MgTe$_2$O$_5$ (Pbcn), O interstitial by DFT-HSE06 (remark: further charges may be stable) -> (0/-1) acceptor level above the valence band 1.28 eV, (0/-1) acceptor level below the conduction band 2.09 eV, (-1/-2) double acceptor level above the valence band 1.36 eV, (-1/-2) double acceptor level below the conduction band 2.01 eV
La2Rh2Ir3B4 (Fmmm) by DFT-r2SCAN -> interband contribution to ε$_2$ at 3 eV 14, interband contribution to ε$_2$ at 5 eV 10